According to DFT (LDA), Sc5GeSe2S3 in C2/m (remark: doubtful: it includes the strain energy of another functional's geometry) has a formation energy referenced to the C2/m phases of Sc5GeSe5 and Sc5GeS5 of 12.46 meV per atom.